Calculated properties

* Mg₃Sc₄Ti (space group P4/mmm): r2SCAN+rVV10+SOC cell volume 180.4 Å³, number of formula units Z 1, volume per atom 22.55 Å³
* lacunar spinel Mo₄AlS₈ (space group F4̄3m): PBEsol unit-cell volume (52 atoms) 902.8 Å³